Computed values

Within r²SCAN+rVV10, Ag2WSe4 (space group I-42m) is found to have a layer electron affinity of 3.99 eV, a layer thickness between outermost nuclei of 2.98 Å, a layer strain when freed of -0.3 %, a layer spacing in the crystal of 5.19 Å and a shortest contact between layers of 3.74 Å.

Within r²SCAN+rVV10, C$_{20}$H$_{24}$N$_2$O$_6$ (space group P$\bar{1}$) is found to have a field gradient Vzz (N) of -9.87 ×10²¹ V/m², a field gradient's asymmetry (N) of 0.17, a quadrupole coupling size (N) of 4.88 MHz and a highest NQR line (N) of 3.87 MHz.

F-43m GaAs(110) on P-4m2 AlInAs2(112) [zincblende (110)], fit 2 was studied in r²SCAN+rVV10, where its work of separation equals 1.64 J/m², its shortest distance across equals 2.46 Å and its interface dipole equals 0.09 eV.

tin(IV) selenite (Sn(SeO$_3$)$_2$) (space group Pa$\bar{3}$) was studied in r2SCAN meta-GGA, where its highest phonon frequency equals 876 cm-1, its mean phonon frequency equals 376 cm-1, its Debye temperature of the mean phonon frequency equals 721 K, its widest phonon gap equals 121 cm-1, its zero point energy equals 69.9 meV/atom and its isochoric specific heat at 298 K equals 0.446 J/(g K).